Ag7Au2In2 (C2/m) by DFT-r2SCAN -> reflectivity (450 nm) 72 %, reflectivity (550 nm) 82 %, reflectivity (633 nm) 85 %, reflectivity (650 nm) 86 %
face-centered cubic Au(100)/hexagonal MoP(10-10) by r2SCAN+rVV10 -> W_sep 1.94 J/m², minimum interfacial distance 2.33 Å, interfacial contact potential -0.20 eV
Ba3O6Ru (P21/c) by DFT-r2SCAN -> E above hull 57 meV per atom, cohesive energy (E_coh) 5.21 eV per atom, crystallographic density Dx 6.06 g/cc
CuPtY2 (Amm2) by DFT (LDA) -> atomic volume 20.5 Å3/atom
MoO4Sb (Pna21) by r2SCAN+rVV10 (remark: the magnetic order is undecided) -> total magnetic moment per atom 0.17 μB/atom
InLi8O6 (R-3) by DFT-r2SCAN -> partial DOS of In 5s states at EF per eV and In atom 0.001, partial DOS of In 5p states at EF per eV and In atom 0.005, partial DOS of O 2p states at EF per eV and O atom 1.11
BaCaSr2Te4 (P2/m) by r2SCAN+rVV10 -> hole effective mass at 12° from [101] 0.64 m_0, hole eff. mass (b direction) 0.66 m_0, hole effective mass at 12° from [10−1] 0.67 m_0
antifluorite Na2O(111)/tetragonal CdSiAs2(110) by r2SCAN+rVV10 -> W_sep 0.538 J/m², minimum interfacial distance 1.82 Å, interfacial dipole shift -2.11 eV
orthorhombic Ca2SnO4(010) deposited on orthorhombic LaGaO3(110) by r2SCAN+rVV10 with HSE06 band edges -> valence band offset Ev(Ca2SnO4) − Ev(LaGaO3) -0.0612 eV, conduction band offset Ec(Ca2SnO4) − Ec(LaGaO3) -1.09 eV
B3S10Tl3(112) (P-1), 2 S termination above 2 S and S, from the bulk band edges by DFT-r2SCAN -> valence band maximum below the vacuum level 5.63 eV
Sc2Co7 (C2/m) by DFT-r2SCAN -> ΔHf -0.14 eV per atom
Cl6Cu2InTl (R-3) by DFT-PBEsol -> electron band mass 0.39 m_0
Ba3Ga2Zn3 (Cmcm) by DFT-r2SCAN -> DOS at EF 0.63 per eV per atom
Ba2O6SnTi (Fm-3m) by DFT-r2SCAN -> number of electrons in occupied 5p states per Ba atom 5.9, barycentre of the filled part of the Ba 5p band referenced to the valence band edge Ev -10.14 eV, number of electrons in occupied 3d states per Ti atom 2.0, barycentre of the filled part of the Ti 3d band referenced to the valence band edge Ev -2.86 eV, number of electrons in occupied 5s states per Sn atom 0.6, barycentre of the filled part of the Sn 5s band referenced to the valence band edge Ev -6.48 eV
Ni2Sc3Zn (P4/mmm) by PBEsol+DMFT -> largest long-lived d-shell local moment in the paramagnetic state 0.063 Bohr magnetons, largest instantaneous d-electron local moment 1.013 Bohr magnetons, quasiparticle mass enhancement factor m*/mb 1.104
Cl7Dy2K (P21/c) by DFT-HSE06 -> optical dielectric constant 2.94, refractive index 1.71, n_max − n_min 0.085, optical reflectivity at photon energies below Eg 0.069, αe 24.9 Å³ per formula unit